arsenic(II) sulfide (P6_3mc) by rev-vdW-DF2 → conventional cell volume 97.08 Å³, number of formula units Z 2, volume per atom 24.27 Å³
copper chromium disulfide (R3m) by PBEsol → conventional cell volume (hexagonal axes) 189.1 Å³, number of atoms in the cell 12, volume per atom 15.76 Å³